Simulation summary

## HoAu3Al7 (space group R-3c), (0001) surface, ending in Ho over 3 Al
r2SCAN results
work function φ: 3.7 eV

## Al2 Se4 Zn1 (space group I-4), absolute temperature 300 K
r2SCAN results
a-axis lattice thermal conductivity of a single 100 nm grain: 4.2 W m⁻¹ K⁻¹
intragranular κ_lat along the b axis (grain size 100 nm): 4.2 W m⁻¹ K⁻¹
lattice thermal conductivity κL of an individual 100 nm crystallite along the c axis: 4.8 W m⁻¹ K⁻¹

## P63/mmc CrSb(0001) on R-3m Sb2Te3(0001)
r²SCAN+rVV10 results
remark: this method failed a lab check: work of separation
interface separation energy: 1.45 J m⁻²

## Cu3 Ga3 Se2 Te4 (space group Cc)
r²SCAN+rVV10 results
mean net atomic charge of Cu from Bader analysis: 0.28 e
mean net atomic charge of Ga from Bader analysis: 0.80 e
mean net atomic charge of Te from Bader analysis: -0.44 e
mean net atomic charge of Se from Bader analysis: -0.73 e

## Al1 Co1 Hf1 (space group P-62m)
r2SCAN results
size of the spin moment per cobalt atom with spin-orbit interaction included: 0.90 μ_B
net spin magnetisation including spin-orbit coupling: 0.28 μB per formula unit

## Cd3ZnSe3Te (space group Pm), -2.4% biaxial strain in the (010) plane, other dimensions held
LC-ωPBE results
theoretical VBM–CBM gap: 6.4 eV

## Se3 Sn1 Te5 Ti3 (space group P3m1)
rev-vdW-DF2 results
E_form: -0.6 eV per atom

## orthorhombic OsP2(010)/cubic Li2Te(111) interface
r²SCAN+rVV10 results
interface separation energy: 0.505 J m⁻²
shortest interatomic distance across the interface: 2.40 Å
interface dipole (ID): 1.71 eV

## Ca4 Ge1 S5 (space group I4)
LDA results
remark: doubtful
CBM effective mass: 0.42 m0

## Ge2 La6 Mg1 Se14 (space group P3)
r²SCAN+rVV10 results
ratio of bulk modulus to shear modulus: 1.93
P-wave velocity VP: 4.11 km s⁻¹
transverse sound velocity: 2.27 km s⁻¹
mean sound speed: 2.53 km s⁻¹
ΘD: 253 K
minimum lattice thermal conductivity: 0.54 W m⁻¹ K⁻¹

## tetragonal TaP(001)/orthorhombic Sb2Se3(100) interface
r²SCAN+rVV10 results
shortest interatomic distance across the interface: 2.50 Å

## Cu2 La1 O4 (space group C2/c)
r²SCAN shifted to the HSE06 gap results
theoretical absorption onset energy minus bandgap: 0.06 eV
photon energy at which the direct absorption coefficient reaches 10 μm⁻¹: 1.91 eV
direct absorption coefficient at 589 nm: 30 per μm
ideal solar conversion efficiency of a 0.5 micron thick PV cell without phonon-assisted absorption: 22.9 %

## Sc4 Zr5 (space group R-3m)
r2SCAN results
max. atomic moment: 0.22 μ_B
net magnetization: 0.00 T
Fermi-level spin polarization magnitude: 0.00 %
energy of the lowest non-ferromagnetic order relative to the ferromagnetic state: -8 meV per magnetic atom

## Br6 Np1 Sn1 Tl1 (space group P-31c)
r²SCAN+rVV10 results
net magnetization: 0.14 T

## Ta5Ga2N (space group I4/mmm), (110) surface
r2SCAN results
surface energy: 1.9 J m⁻²

## As2 Cu1 La2 O2 Ti1 (space group P-4m2)
r2SCAN results
EFG tensor eigenvalue Vzz for As: 11.7 ×10²¹ V/m²
EFG asymmetry parameter η at the As site: 0.44
As quadrupolar coupling magnitude: 88.2 MHz
frequency of the uppermost As NQR line: 45.5 MHz

## langasite-type Ca3Ga3Si2TaO14
rSCAN results
remark: doubtful: it includes the strain energy of another functional's geometry
E_form: -2.9 eV per atom

## TiAl(101) on YAlO3(001) (orthorhombic perovskite structure)
r²SCAN+rVV10 results
film–substrate separation: 1.71 Å

## TaNb2Au (space group Cmmm)
r2SCAN results
Im ε_inter at ħω = 0.5 eV: 93
Im ε_inter at ħω = 0.75 eV: 60
Im ε_inter at ħω = 1 eV: 49
Im ε_inter at ħω = 1.25 eV: 42
Im ε_inter at ħω = 1.5 eV: 36
Im ε_inter at ħω = 2 eV: 21

## O1 Te1 Zr1 (space group P4/nmm), oxygen-site chlorine (Cl_O)
HSE06 results
remark: further charges may be stable
(1+/0) thermodynamic transition level above the valence band edge: 1.25 eV
(1+/0) thermodynamic transition level below the conduction band edge: 0.04 eV

## S6 Sb3 Sc1 (space group Pnma)
r²SCAN+rVV10 results
volumetric mass density: 4.24 g cm⁻³
decomposition energy (negative if stable): 48 meV atom⁻¹
cohesive energy of the solid: 3.85 eV per atom

## Ge1 O3 Ti1 (space group I4/m), electrons as charge carriers
r²SCAN+U+SOC results
peak relaxation-time-normalized power factor at 300 K: 5.6 ×10¹⁰ W/(m K² s)
peak relaxation-time-normalized power factor at 600 K: 12 ×10¹⁰ W/(m K² s)
peak relaxation-time-normalized power factor at 900 K: 16 ×10¹⁰ W/(m K² s)

## Ba3W2O9 (space group R-3c)
r2SCAN results
upper limit of the phonon spectrum: 866 cm⁻¹
mean phonon frequency: 321 cm⁻¹
ΘD from the first moment of the phonon DOS: 616 K
widest phononic band gap: 111 cm⁻¹
zero-point energy: 59.7 meV atom⁻¹
specific heat at constant volume at 298 K: 0.298 J g⁻¹ K⁻¹

## Fm-3m Tl2PtCl6(111) on Fd-3m Si(111)
r²SCAN+rVV10 results
shortest interatomic distance across the interface: 2.10 Å